1. cubic Mn8Fe3Ni5 in #221: DFT (r2SCAN) net magnetic moment μ 2.12 μB/atom
2. monoclinic Sr2LaCl7 in #11: r2SCAN+rVV10 net magnetic moment μ 0.00 μB/atom
3. rhombohedral CsAu2Ga in #166: DFT (r2SCAN) net magnetic moment μ 0.00 μB/atom
4. Ra2CuAsF2 in P63/mmc: DFT-PBEsol net magnetic moment μ 0.00 μB/atom
5. Th2O2Te in I4/mmm: DFT-PBEsol net magnetic moment μ 0.00 μB/atom
6. cubic La4AlCl3 in #221: r2SCAN+rVV10 net magnetic moment μ 0.00 μB/atom
7. monoclinic LaPO in #11: DFT (r2SCAN) net magnetic moment μ 0.00 μB/atom
8. cubic LiRu2Si in #225: DFT (r2SCAN) net magnetic moment μ 0.00 μB/atom
9. orthorhombic CsKTeS2 in #36: r2SCAN+rVV10 net magnetic moment μ 0.00 μB/atom
10. hexagonal PaPtP in #187: DFT-PBEsol net magnetic moment μ 0.00 μB/atom
11. orthorhombic KB3O5 in #26: hybrid DFT (HSE06) net magnetic moment μ 0.00 μB/atom
12. Hg3CdO4 in C2/m: r2SCAN+rVV10 net magnetic moment μ 0.00 μB/atom
13. cubic RuCoNiAl in #216, (110) surface, t_film = 6.1 Å: DFT-PBEsol net magnetic moment μ 0.36 μB/atom
14. rhombohedral InSCl in #160: r2SCAN+rVV10 net magnetic moment μ 0.00 μB/atom
15. triclinic HgBeCl3 in #2: r2SCAN+rVV10 net magnetic moment μ 0.00 μB/atom
16. Ruddlesden-Popper Cs2CdCl4: r2SCAN+rVV10 net magnetic moment μ 0.00 μB/atom